Crystal, Symmetry, Functional, Formation energy [eV per atom]
AgPF4, P4/mmm, SevenNet-l3i5 (machine-learned potential), -1.30